DFT results

When substitutional arsenic on the oxygen site in glassy SiO2 (avg. over sites) is calculated with DFT-HSE06 (remark: this method missed its lab check; a learned potential made the glass; HSE06 spreads holes too much in silica), the vertical level above valence band (charge -1 to 0) is 4.07 eV and the vertical level below conduction band (charge -1 to 0) is 3.42 eV. When substitutional chlorine on the nitrogen site in glassy AlN (avg. over sites) is calculated with DFT-HSE06 (remark: this method missed its lab check in oxides; a learned potential made the glass; only 1 of 6 sites gave a value), the vertical level above valence band (charge +1 to +2) is 1.77 eV and the vertical level below conduction band (charge +1 to +2) is 1.96 eV. When substitutional rhenium on the zirconium site in glassy ZrO2 (avg. over sites) is calculated with DFT-HSE06 (remark: this method missed its lab check; a learned potential made the glass), the vertical level above valence band (charge +1 to +2) is 1.39 eV, the vertical level below conduction band (charge +1 to +2) is 3.81 eV, the vertical level above valence band (charge +1 to 0) is 4.31 eV, the vertical level below conduction band (charge +1 to 0) is 0.90 eV, the vertical level above valence band (charge 0 to +1) is 1.79 eV and the vertical level below conduction band (charge 0 to +1) is 3.41 eV. When a carbon interstitial defect in glassy SrTiO3 (avg. over sites) is calculated with DFT-HSE06 (remark: this method missed its lab check; a learned potential made the glass), the vertical level above valence band (charge +1 to +2) is 1.83 eV, the vertical level below conduction band (charge +1 to +2) is 2.95 eV, the vertical level above valence band (charge 0 to +1) is 2.04 eV, the vertical level below conduction band (charge 0 to +1) is 2.77 eV, the vertical level above valence band (charge -1 to 0) is 2.20 eV and the vertical level below conduction band (charge -1 to 0) is 2.60 eV. We ran DFT-HSE06 on substitutional ruthenium on the hafnium site in glassy La2Hf2O7 (avg. over sites) (remark: this method missed its lab check; a learned potential made the glass) and found that its vertical level above valence band (charge +2 to +1) is 1.71 eV, its vertical level below conduction band (charge +2 to +1) is 3.62 eV, its vertical level above valence band (charge +1 to 0) is 3.05 eV, its vertical level below conduction band (charge +1 to 0) is 2.28 eV, its vertical level above valence band (charge 0 to +1) is 1.11 eV and its vertical level below conduction band (charge 0 to +1) is 4.22 eV. When substitutional scandium on the silicon site in glassy Si2N2O (avg. over sites) is calculated with DFT-HSE06 (remark: this method missed its lab check in oxides; a learned potential made the glass; only 3 of 6 sites gave a value), the vertical level above valence band (charge 0 to -1) is 1.89 eV and the vertical level below conduction band (charge 0 to -1) is 2.96 eV. When a silver interstitial defect in glassy ZrSiO4 (avg. over sites) is calculated with DFT-HSE06 (remark: this method missed its lab check; a learned potential made the glass; only 1 of 6 sites gave a value), the vertical level above valence band (charge +1 to 0) is 5.60 eV and the vertical level below conduction band (charge +1 to 0) is 0.07 eV. We ran DFT-HSE06 on Pt on Si's site in amorphous La2Si2O7 (mean over sites) (remark: this method missed its lab check; a learned potential made the glass; often inside a band) and found that its vertical level above valence band (charge 0 to +1) is -0.04 eV, its vertical level below conduction band (charge 0 to +1) is 5.88 eV, its vertical level above valence band (charge -2 to -3) is 6.50 eV and its vertical level below conduction band (charge -2 to -3) is -0.62 eV.